Calculated properties

compound  symmetry  theory  remark  net magnetic moment [μB per formula unit]
Ac1 Ce1 F6  P21/m  PBEsol  the magnetic order is undecided  1.00
Ge1 Nd1 Sc1  I4/mmm  PBEsol  -  3.99